Calculated properties

Calculations on hexagonal Sc3Zr3PdTe2 in P-62m with DFT-r2SCAN yield an energy above hull of 61 meV/atom, a cohesive energy of 4.94 eV/atom, a states at Fermi level of 0.70 per eV per atom, an unenhanced Sommerfeld coefficient of 14.85 mJ/(mol K²), a density of 6.40 g/cm³ and a formation energy with spin-orbit coupling of -0.733 eV/atom. With DFT-r2SCAN, we obtain for monoclinic Cu2SnS3 in Cc a vibrational entropy (50 K) of 26.4 J/(mol K), a vibrational entropy (100 K) of 71.4 J/(mol K), a vibrational entropy (200 K) of 145.8 J/(mol K), a vibrational entropy (298 K) of 198.6 J/(mol K), a vibrational entropy (600 K) of 298.2 J/(mol K) and a vibrational entropy (1000 K) of 373.8 J/(mol K). When Cu2SnS3 (phase not stated) is measured, the standard entropy is 196.3 J/(mol K) (298 K, EMF). Calculations on monoclinic La4GeBiTe2 in P2/m with r2SCAN+rVV10 yield an energy above hull of 15 meV/atom, a cohesive energy of 5.12 eV/atom, a states at Fermi level of 0.30 per eV per atom, an unenhanced Sommerfeld coefficient of 5.68 mJ/(mol K²), a density of 6.71 g/cm³ and a formation energy with spin-orbit coupling of -1.549 eV/atom. With DFT-r2SCAN, we obtain for trigonal Lu3BiSe2 in P-3m1 an energy above hull of 55 meV/atom, a cohesive energy of 4.84 eV/atom, a states at Fermi level of 0.38 per eV per atom, an unenhanced Sommerfeld coefficient of 5.34 mJ/(mol K²), a density of 10.09 g/cm³ and a formation energy with spin-orbit coupling of -1.440 eV/atom. Calculations on tetragonal Ta4Ti3W in P4/mmm with PBEsol+DMFT yield an electronic heat capacity coefficient γ of 39.184 mJ/(mol K²). Calculations on CaAuGaAl2 in I4mm with DFT-r2SCAN yield an energy above hull of 0.0 meV/atom, a cohesive energy of 3.72 eV/atom, a states at Fermi level of 0.31 per eV per atom, an unenhanced Sommerfeld coefficient of 3.70 mJ/(mol K²), a density of 6.09 g/cm³ and a formation energy with spin-orbit coupling of -0.633 eV/atom. With PBEsol+DMFT, we obtain for monoclinic V7Ga2O6 in C2/m an electronic heat capacity coefficient γ of 27.91 mJ/(mol K²). With PBEsol+DMFT, we obtain for Zr2Ti2Fe2As3 in Amm2 an electronic heat capacity coefficient γ of 29.034 mJ/(mol K²). With DFT-r2SCAN, we obtain for tetragonal ScPt2Au in I-4m2 an energy above hull of 80 meV/atom, a cohesive energy of 5.61 eV/atom, a states at Fermi level of 0.26 per eV per atom, an unenhanced Sommerfeld coefficient of 2.44 mJ/(mol K²), a density of 15.9 g/cm³ and a formation energy with spin-orbit coupling of -0.891 eV/atom. With first-order quasi-harmonic phonons in HSE06 (with r2SCAN's k-mesh correction), we obtain for L12 Ni3Ge a mean linear thermal expansion at 300 K by HSE06 of 13.05 10⁻⁶/K, a mean linear thermal expansion from 300 to 1000 K by HSE06 of 13.8 10⁻⁶/K, a mean Grüneisen parameter at 300 K by HSE06 of 2.30, a thermal pressure coefficient at 300 K by HSE06 of 8.06 MPa/K, a Reuss bulk modulus at 300 K by HSE06 of 198.9 GPa and a heat capacity at constant pressure at 300 K by HSE06 of 96.0 J/(mol K). With DFT-r2SCAN, we obtain for Na5Zr2F13 in C2/m an isochoric heat capacity (50 K) of 86 J/(mol K), an isochoric heat capacity (100 K) of 220 J/(mol K), an isochoric heat capacity (200 K) of 370 J/(mol K), an isochoric heat capacity (298 K) of 430 J/(mol K), an isochoric heat capacity (600 K) of 480 J/(mol K) and an isochoric heat capacity (1000 K) of 492 J/(mol K). Calculations on tetragonal Mg2Zr2NiPtZn2 in P-4m2 with DFT-r2SCAN yield an energy above hull of 52 meV/atom, a cohesive energy of 4.01 eV/atom, a states at Fermi level of 0.47 per eV per atom, an unenhanced Sommerfeld coefficient of 8.80 mJ/(mol K²), a density of 7.69 g/cm³ and a formation energy with spin-orbit coupling of -0.500 eV/atom. Calculations on rhombohedral Mn3WO6 in R-3 with a learned potential, harmonic, at constant volume, without any electrons' part, on a structure that the potential relaxed and DFT didn't yield a harmonic heat capacity at 298 K by a learned potential of 199 J/(mol K). Calculations on Ni3S2 in R32 with DFT-r2SCAN yield a vibrational entropy (50 K) of 6.0 J/(mol K), a vibrational entropy (100 K) of 29.0 J/(mol K), a vibrational entropy (200 K) of 82.5 J/(mol K), a vibrational entropy (298 K) of 124.0 J/(mol K), a vibrational entropy (600 K) of 205.5 J/(mol K) and a vibrational entropy (1000 K) of 268.0 J/(mol K). Experiment gives Ni3S2 (R32) a standard entropy of 32 cal/(mol K) (298 K, includes extrapolation below 51 K, low-temperature calorimetry). Calculations on tetragonal Mo2Ru5GaB2 in P4/mbm with DFT-r2SCAN yield an energy above hull of 0.0 meV/atom, a cohesive energy of 6.13 eV/atom, a states at Fermi level of 0.30 per eV per atom, an unenhanced Sommerfeld coefficient of 7.0 mJ/(mol K²) and a density of 10.57 g/cm³. With PBEsol+DMFT, we obtain for tetragonal Co2B in I4/mcm an electronic heat capacity coefficient γ of 32.40 mJ/(mol K²). In experiments on it, the Sommerfeld coefficient is 13.401 mJ/(mol K²). Calculations on orthorhombic BaPd in Cmcm with DFT-r2SCAN yield an energy above hull of 9 meV/atom, a cohesive energy of 3.65 eV/atom, a states at Fermi level of 0.14 per eV per atom, an unenhanced Sommerfeld coefficient of 0.66 mJ/(mol K²) and a density of 6.61 g/cm³. Calculations on monoclinic IrO2F in Cc with DFT-r2SCAN yield a vibrational entropy (100 K) of 17.2 J/(mol K), a vibrational entropy (200 K) of 47.6 J/(mol K), a vibrational entropy (298 K) of 74.8 J/(mol K), a vibrational entropy (600 K) of 133.6 J/(mol K) and a vibrational entropy (1000 K) of 182.0 J/(mol K). Calculations on orthorhombic BaAu2SiSe4 in C2221 with a learned potential, harmonic, on a structure that the potential relaxed and DFT didn't yield a ratio of the lowest phonon gap's upper edge to its lower (1 if there is no gap) by a learned potential of 1.05, a zero-point energy by a learned potential of 28.2 meV per atom and a vibrational entropy at 298 K by a learned potential of 329.6 J/(mol K). With DFT-r2SCAN, we obtain for tetragonal Ta3B2 in P4/mbm a vibrational entropy (50 K) of 5.0 J/(mol K), a vibrational entropy (100 K) of 27.0 J/(mol K), a vibrational entropy (200 K) of 72.0 J/(mol K), a vibrational entropy (298 K) of 108.5 J/(mol K), a vibrational entropy (600 K) of 185.5 J/(mol K) and a vibrational entropy (1000 K) of 247.0 J/(mol K). With r2SCAN+rVV10, we obtain for tetragonal InSn2Sb3 in I4/mmm an energy above hull of 52 meV/atom, a cohesive energy of 3.02 eV/atom, a states at Fermi level of 0.50 per eV per atom, an unenhanced Sommerfeld coefficient of 7.02 mJ/(mol K²), a density of 7.04 g/cm³ and a formation energy with spin-orbit coupling of -0.023 eV/atom. Calculations on PdSn in Pnma with DFT-r2SCAN yield an isochoric heat capacity (50 K) of 21.0 J/(mol K), an isochoric heat capacity (100 K) of 38.2 J/(mol K), an isochoric heat capacity (200 K) of 46.4 J/(mol K), an isochoric heat capacity (298 K) of 48.2 J/(mol K), an isochoric heat capacity (600 K) of 49.4 J/(mol K) and an isochoric heat capacity (1000 K) of 49.8 J/(mol K). With DFT-r2SCAN, we obtain for orthorhombic Ba3AgAl4 in Pmmn an energy above hull of 46 meV/atom, a cohesive energy of 3.17 eV/atom, a states at Fermi level of 0.35 per eV per atom, an unenhanced Sommerfeld coefficient of 6.56 mJ/(mol K²) and a density of 4.07 g/cm³. Calculations on trigonal YTiZr in P3m1 (on the lattice of YScZr) with PBEsol+DMFT yield an electronic heat capacity coefficient γ of 15.639 mJ/(mol K²). With r2SCAN+DMFT at 600 K with a fixed double counting, we obtain for tetragonal Ni2Pd2Pt in I4/mmm (double counting: fixed, bands: r2scan, kelvin: 600) a magnetic ions' share of the states at the poorer edge of the gap by DMFT, taken as 0 if there is no gap or a wide band sets it of 0.00 % and an electronic heat capacity coefficient by DMFT of 41.0 mJ/(mol K²). Calculations on tetragonal NbPt6Cu in P4/mmm with DFT-r2SCAN yield an energy above hull of 0.0 meV/atom, a cohesive energy of 6.03 eV/atom, a states at Fermi level of 0.81 per eV per atom, an unenhanced Sommerfeld coefficient of 15.36 mJ/(mol K²), a density of 18.33 g/cm³ and a formation energy with spin-orbit coupling of -0.457 eV/atom. With PBEsol+DMFT, we obtain for a sheet of Hf2NbSnS8 in P2/m (1 layer) an electronic heat capacity coefficient γ of 10.55 mJ/(mol K²). Calculations on orthorhombic SrTi2O5 in Cmcm with DFT-r2SCAN yield a vibrational entropy (50 K) of 12.0 J/(mol K), a vibrational entropy (100 K) of 39.2 J/(mol K), a vibrational entropy (200 K) of 102.4 J/(mol K), a vibrational entropy (298 K) of 157.6 J/(mol K), a vibrational entropy (600 K) of 277.6 J/(mol K) and a vibrational entropy (1000 K) of 375.2 J/(mol K). Calculations on orthorhombic Ca2RhNiZn in Imm2 with PBEsol+DMFT yield an electronic heat capacity coefficient γ of 5.510 mJ/(mol K²). Calculations on Eu4Bi3 in I-43d with r2SCAN+rVV10 yield an energy above hull of 0.0 meV/atom, a cohesive energy of 3.60 eV/atom, a states at Fermi level of 1.36 per eV per atom, an unenhanced Sommerfeld coefficient of 22.40 mJ/(mol K²), a density of 8.69 g/cm³ and a formation energy with spin-orbit coupling of -1.137 eV/atom. With PBEsol+DMFT, we obtain for tetragonal NbCo3 in I4/mmm (at 4.5 GPa) an electronic heat capacity coefficient γ of 25.648 mJ/(mol K²). With r2SCAN+U+rVV10, we obtain for WOI3 in P42/mnm an isochoric heat capacity (50 K) of 54.5 J/(mol K), an isochoric heat capacity (100 K) of 84.5 J/(mol K), an isochoric heat capacity (200 K) of 106.5 J/(mol K), an isochoric heat capacity (298 K) of 114.5 J/(mol K), an isochoric heat capacity (600 K) of 121.5 J/(mol K) and an isochoric heat capacity (1000 K) of 123.5 J/(mol K).